First-principles data

compound  symmetry  case  functional  remark  result
SrSn2P2  #166  -  r2SCAN+rVV10  -  states at Fermi level with spin-orbit coupling 0.03 per eV per atom
Ba3Bi2O  #63  -  r2SCAN+rVV10  -  width of hyperbolic range 1.58 eV; mean interband ε2 from 800 to 2500 nm 3.7
Ba2HfTiO6  P4mm  electrons  HSE06+SOC  -  Seebeck coefficient at 900 K (doping 1e+18 per cm³) -658 μV/K; Seebeck coefficient at 900 K (doping 1e+19 per cm³) -460 μV/K; Seebeck coefficient at 900 K (doping 1e+20 per cm³) -270 μV/K; Seebeck coefficient at 900 K (doping 1e+21 per cm³) -126 μV/K
AgPSe3  #12  electrons as charge carriers  r2SCAN+SOC  The undoped crystal's own electrons and holes change the coefficient by 10 μV/K or more up to 10¹⁹ per cm³ at 900 K, and the second set's often at heavier doping and lower temperature too. Those values hang on the gap, and on giving electrons and holes the same relaxation time. r2SCAN usually makes a gap too narrow. HSE06 gives these bands a gap of 1.53 eV  Seebeck coefficient at 900 K (doping 1e+18 per cm³) -296 μV/K; Seebeck coefficient at 900 K (doping 1e+19 per cm³) -524 μV/K; Seebeck coefficient at 900 K (doping 1e+20 per cm³) -341 μV/K; Seebeck coefficient at 900 K (doping 1e+21 per cm³) -151 μV/K
Ba2IrPd3Sb4  P-4m2  -  DFT (r2SCAN)  -  interband ε2 (0.5 eV) 41; interband ε2 (0.75 eV) 37; interband ε2 (1 eV) 27; interband ε2 (1.25 eV) 23; interband ε2 (1.5 eV) 13; interband ε2 (2 eV) 9.0
RhMn3Ag2  #38  -  PBEsol+DMFT  not the ground state  largest lasting moment of a d shell in the paramagnet 3.865 μB; largest instantaneous moment of a d shell 3.959 μB
NiSeO3  Pnma  (001) surface, ending in O over 2 O, from the bulk band edges  hybrid DFT (HSE06)  -  surface electron affinity 2.7 eV
Ba2Ca3Sb4  P21/c  -  r2SCAN+rVV10  -  mean Bader charge (Ba) 1.25 e; mean Bader charge (Ca) 1.38 e; mean Bader charge (Sb) -1.66 e
In3AlP2As2  #156  -1.5% strain applied along the [1-100] axis  CHGNet 0.3.0 (machine-learned potential)  -  lowest optical phonon at the zone centre (negative if imaginary) 14.08 cm⁻¹
SrAlO(BO3)  Pccn  -  DFT (r2SCAN)  -  field gradient Vzz (Sr) 9.69 ×10²¹ V/m²; field gradient's asymmetry (Sr) 0.21; quadrupole coupling size (Sr) 71.4 MHz; highest NQR line (Sr) 11.9 MHz; field gradient Vzz (Al) -2.53 ×10²¹ V/m²; field gradient's asymmetry (Al) 0.42
Ti3ZnIn  #12  -  DFT (r2SCAN)  metallic, and in good metals electrons carry most of the heat  bulk over shear modulus 2.83; longitudinal sound speed 4.95 km/s; transverse sound speed 2.42 km/s; mean sound speed 2.72 km/s; Debye temperature 313 K; minimum lattice thermal conductivity 0.81 W/(m K)
LaY2RhPd2Sn3  #38  -  DFT (r2SCAN)  metallic, and in good metals electrons carry most of the heat  bulk over shear modulus 2.44; longitudinal sound speed 4.37 km/s; transverse sound speed 2.25 km/s; mean sound speed 2.52 km/s; Debye temperature 266 K; minimum lattice thermal conductivity 0.62 W/(m K)
AlGa4As5  R3m  -  DFT (r2SCAN)  -  energy of formation -0.5 eV/atom
Rb2TeCl2F4  I4/mmm  -  r2SCAN+rVV10  -  electrons per atom (filled shells, Cl 3p) 5.5; band centre from the valence band top (filled shells, Cl 3p) -2.19 eV; electrons per atom (filled shells, F 2p) 5.6; band centre from the valence band top (filled shells, F 2p) -3.95 eV
SnPb3C2Ge2  Pmm2  -  DFT (r2SCAN)  -  lowest optical phonon at the zone centre (negative if imaginary) 31.06 cm⁻¹
BaSc2F8  C2/m  electrons  r2SCAN+SOC  The electrons are so heavy that they may hop rather than move in bands, which the calculation assumes  highest power factor over relaxation time (300 K) 12 ×10¹⁰ W/(m K² s); highest power factor over relaxation time (600 K) 20 ×10¹⁰ W/(m K² s); highest power factor over relaxation time (900 K) 22 ×10¹⁰ W/(m K² s)